| compound | space group | functional | remark | ΔHf [eV per atom] |
|---|---|---|---|---|
| Ac1 Ga1 N2 | Pmmn | r2SCAN | - | -0.90 |
| As11 Bi1 Ga12 | P3m1 | r2SCAN | - | -0.40 |
| KGdThTe6 | Amm2 | r2SCAN | - | -1.23 |
| Hf4 Ni1 Sb1 | P4/mcc | SevenNet-0 (machine-learned potential) | - | -0.40 |
| As1 Ge2 Tc3 | Pnma | r²SCAN+rVV10 | - | -0.16 |
| Al1 Ba8 Sn2 | C2/m | r2SCAN | - | -0.43 |
| beta-Bi2Mo2O9 | - | MS2 | - | -1.73 |
| Ag1 Br1 Cl1 Cs1 | P4/nmm | r²SCAN+rVV10 | - | -1.37 |
| Ga2 Hf5 N3 | R-3m | r2SCAN | - | -1.37 |
| Ba7LaMnNb15O48 | P1 | r2SCAN | - | -3.08 |
| Ca2 Ge2 Ru1 | C2/m | r2SCAN | - | -0.63 |
| Al6 Co8 In1 Zn1 | Fmmm | r2SCAN | doubtful: it includes the strain energy of another functional's geometry | -0.36 |
| AlB2-type erbium disilicide | - | rev-vdW-DF2 | - | -0.50 |
| Co1 Rh1 Ti6 | I4/mmm | r2SCAN | - | -0.30 |
| Sc2Si2O7 | P21/c | r²SCAN+rVV10 | - | -3.40 |
| Al2 In3 Sb5 | Cm | PET-MAD-S 1.6+D3(BJ) (machine-learned potential) | - | -0.21 |